Calculations on Y2Ni4Ga3 intermetallic [#64] with r2SCAN yield an imaginary part of the interband dielectric function at 3 eV of 12 and an imaginary part of the interband dielectric function at 5 eV of 6.8.
Calculations on NiPtGeO6 [P-31c] with r²SCAN+U yield a one-dimensional rms displacement of Ni atoms at 0 K of 0.039 Å, a one-dimensional rms displacement of Pt atoms at 0 K of 0.025 Å, a one-dimensional rms displacement of Ge atoms at 0 K of 0.035 Å and a one-dimensional rms displacement of O atoms at 0 K of 0.052 Å.
With r²SCAN+U, we obtain for the strontium cobalt ruthenium oxide Sr6Co2RuO12 [#12] an intraband plasma frequency of 1.04 eV, an rms Fermi velocity ⟨v_F²⟩^(1/2) of 1.65 ×10⁵ m/s, a minimum plasma frequency of 0.23 eV and a maximum plasma energy ħω_p of 1.34 eV.
Calculations on a (101) slab of Ba2Bi intermetallic [#139] with r²SCAN+rVV10 yield a γ_surf of 0.5 J/m².
With r2SCAN, we obtain for Mg5Ag4 intermetallic [#193] a net spin moment of 0.0 μ_B/atom.
With r²SCAN+SOC, we obtain for Ba2Y2O5 [C2/m] a volume per atom of 17 A^3/atom.
Calculations on Cd8Zn8SeO15 [#160] with LMBJ yield a largest on-site spin moment of 0.000 Bohr magnetons.
With r²SCAN+rVV10, we obtain for ordered ZrSe1.5S0.5 [#31] an energy above the hull (EAH) of 7 meV per atom, a cohesive energy of 5.48 eV atom⁻¹ and a theoretical density of 4.93 g/cc.
With vdW-DF-cx, we obtain for AlZr intermetallic [#129] a density of states within about 0.2 eV of the Fermi energy of 0.873 states/eV per atom and a mean magnitude of the group velocity on the Fermi surface of 3.654 10⁵ m/s.
Calculations on CuBO2 [#122] with HSE06 yield a volume per atom of 8 A^3/atom.
With r2SCAN, we obtain for the strontium magnesium germanide Sr2Mg6Ge3 [#189] a reflectivity at 450 nm of 49 %, a reflectivity at 550 nm of 48 %, a reflectivity at 633 nm of 46 % and a reflectivity at 650 nm of 45 %.
With r²SCAN+rVV10, we obtain for the rubidium lanthanum sulfide RbLaS2 [#166] (at 300 K) a median phonon MFP for thermal transport of 24 nm, a median v_g of heat-carrying phonons of 2.1 km/s and a median lifetime of the phonons responsible for heat conduction of 11 ps.
Calculations on Na2HBO2 [Cmcm] with r2SCAN yield an average partial charge on sodium by Bader partitioning of 0.87 e, an average partial charge on hydrogen by Bader partitioning of -0.72 e, an average partial charge on boron by Bader partitioning of 2.27 e and an average partial charge on oxygen by Bader partitioning of -1.65 e.
Calculations on Tl3TiCl7 [Cm] with r²SCAN+rVV10 yield a volume per atom of 29 A^3/atom.
With r²SCAN with HSE06 band edges, we obtain for Na on Pt's site in Na2PtSe2 [Cmc21] (in the growth that favours it most) (remark: further charges may be stable) a formation energy (charge -1, Fermi level at VBM) of 1.59 eV.
Calculations on Y5Ir4Sn intermetallic [#123] with r2SCAN yield a reflectivity at 450 nm of 39 %, a reflectivity at 550 nm of 49 %, a reflectivity at 633 nm of 59 % and a reflectivity at 650 nm of 61 %.
With r2SCAN, we obtain for La4S4TeSe [C2/m] a highest Gamma-point phonon wavenumber of the calculated cell of 289.4 1/cm and a mixing enthalpy with respect to Immm La2S2Te and Immm La2S2Se of 9.552 meV per atom.
With r²SCAN + SOC, we obtain for Li2InSbBr6 [#148] a bandgap (r2SCAN, SOC included) of 1.89 eV.
With r²SCAN + SOC, we obtain for SbS2 [#12] an undoped Seebeck coefficient at 900 K of 41 μV K⁻¹.
Calculations on UNBr [#129] with r²SCAN+rVV10 yield an elastic constant C11 of 175 GPa, an elastic constant C12 of 62.1 GPa, an elastic constant C13 of 36.9 GPa, an elastic constant C33 of 27.9 GPa, an elastic constant C44 of 37.2 GPa and an elastic constant C66 of 93.0 GPa.
With r²SCAN+U, we obtain for a (100) slab of WOF3 [#19] (terminated by F (out of OF) over F, F, W, O (out of OF), OF, W, F, F, F, F, W, OF and OF) a γ_surf of 0.3 J/m².
Calculations on RbLiBeH4 [P21/m] with r2SCAN yield a V_zz at the Rb nucleus of 2.93 ×10²¹ V/m², a quadrupole asymmetry parameter for rubidium of 0.46, an abs(C_Q) for Rb of 9.46 MHz, a position of the highest-frequency peak in the rubidium NQR spectrum of 4.90 MHz, a V_zz at the Li nucleus of -0.093 ×10²¹ V/m² and a quadrupole asymmetry parameter for lithium of 0.60.
Calculations on Co on Mo's site in Y2Mo3O12 [P-421m] (site 4e at 0.21 0.71 0.64, in the growth that favours it most) with r²SCAN with HSE06 band edges yield a formation energy (charge +1, Fermi level at VBM) of 3.31 eV, a formation energy (charge 0, Fermi level at VBM) of 4.74 eV, a formation energy (charge -1, Fermi level at VBM) of 6.90 eV, a formation energy (charge -2, Fermi level at VBM) of 10.04 eV and a formation energy (charge -3, Fermi level at VBM) of 14.86 eV.
Calculations on LaMnCo2 intermetallic [#59] with r²SCAN + SOC yield a spin-only saturation magnetization μ₀M_s of 0.94 T.
With PBEsol, we obtain for the point defect Si_Mg in zinc-blende MgSe [#216] (6.25% Si) (remark: doubtful) a calculated width of the largest electronic gap close to E_F of 1.455 eV. When undoped MgSe (zincblende, F-43m) is measured, the band gap is 4.0 eV.
Calculations on the calcium rhodium platinum germanide Ca2RhPt3Ge4 [#115] with r2SCAN yield a CIELAB lightness L* of 83, a CIELAB a* (+ red, − green) of -6, a CIELAB b* (+ yellow, − blue) of 14 and a chroma C* of 15.
Calculations on the gallium tantalum niobium sulfide Ga2TaNb2S6 [#155] with r²SCAN+rVV10 yield a modulus of elasticity in shear of 29.1 GPa, an E-modulus of 70.0 GPa, a Poisson's ratio of 0.20, a theoretical density of 5.13 g/cc, a bulk modulus B of 26.8 GPa and an elastic anisotropy (universal index) of 4.9.
Calculations on the strontium silver fluoride SrAg2F8 [#97] with HSE06 yield a calculated min. direct gap of 3.76 eV.
Calculations on Heusler Rh2MnSn with r2SCAN yield a volume magnetization μ_0M of 0.96 T, an unsigned degree of spin polarisation at E_F of 64 % and an energetic preference for ferromagnetism over the lowest-lying alternative ordering of 60 meV per magnetic atom. Measurements on Rh2MnSn (Fm-3m) find a saturation moment per atom of 0.775 μB (Heusler, 5 K).
With r²SCAN with HSE06 band edges, we obtain for the point defect Cd_K in K3Cd2SbO6 [#12] (site 2a at 0 0 0, in the growth that favours it most) (remark: further charges may be stable) a formation energy with the Fermi level at midgap of -0.20 eV.
With r2SCAN, we obtain for the chromium aluminum carbide Cr2AlC [#160] a density of states within about 0.4 eV of the Fermi energy of 0.805 states/eV per atom.
Calculations on N on O's site next to P on Si's site in ZrSiO4 [I41/amd] with r2SCAN (remark: N_O–P_Si(+5) may not be converged; the host may rearrange around N_O–P_Si(+5)) yield a metastable trap level E_t − E_v (5+/4+) of -0.27 eV.